Simulation summary

With AM05, we obtain for VRh [P4/mmm] a volume of the unit cell of 26.45 Å³ and a number of atoms in the cell of 2.

Calculations on Cd3Zn3S2Te4 [Pm] with PET-OMat-S+D3(BJ) (machine-learned potential) yield a volume of the unit cell of 336.9 Å³ and a number of atoms in the cell of 12.

With PBE+U, we obtain for Ca2MnSn2O7 [P-42_1m] a unit cell volume of 419.5 Å³ and a number of formula units Z of 2.

With GGA-PBEsol, we obtain for Sr2CoN2O8 [C2/m] (remark: doubtful) a cell volume V of 326.2 Å³ and a number of formula units Z of 2.

Calculations on RuCu3 [Pmmm] with TM yield a unit cell volume (Z = 1) of 48.03 Å³.

Calculations on In7NAs6 [R3] with GGA-PBEsol yield a unit cell volume (hexagonal axes) of 1086 Å³, a number of atoms in the cell of 42 and a volume per atom of 25.86 Å³.

Calculations on SrCaTi2O6 [Ama2] with r²SCAN+rVV10 yield a unit cell volume (40 atoms) of 460.0 Å³.

With DFT-LDA, we obtain for RbAgAlF6 [C2] a conventional cell volume of 283.0 Å³, a number of formula units Z of 2 and a volume per atom of 15.72 Å³.

Calculations on SnZn3 [Pm-3m] with SevenNet-0 (machine-learned potential) yield a volume of the unit cell of 74.60 Å³, a number of atoms in the cell of 4 and a volume per atom of 18.65 Å³.

Calculations on TiPt3S3Se5 [Pm] with rVV10 yield a conventional cell volume (Z = 1) of 257.0 Å³.

Calculations on Ni3Cu4 [R3m] with EAM (force field) yield a conventional cell volume (hexagonal axes, 21 atoms) of 239.7 Å³.

With GGA-PBEsol, we obtain for Cs2GeCS [P-6m2] a unit-cell volume of 131.4 Å³ and a number of atoms in the cell of 5.

Calculations on Cu15ZnAl4 [P4/mmm] with r2SCAN meta-GGA yield a cell volume (20 atoms) of 240.8 Å³.

With optB88-vdW, we obtain for ThRh2 [P6_3/mmc] a unit cell volume (Z = 2) of 115.9 Å³ and a volume per atom of 19.31 Å³.

Calculations on PtAgZn2 [Fm-3m] with HSE06 hybrid DFT yield a volume of the conventional unit cell of 240.5 Å³, a number of formula units Z of 4 and a volume per atom of 15.03 Å³.

With r2SCAN meta-GGA, we obtain for SnSi5C3Ge3 [P3m1] a unit-cell volume of 188.1 Å³, a number of atoms in the cell of 12 and a volume per atom of 15.68 Å³.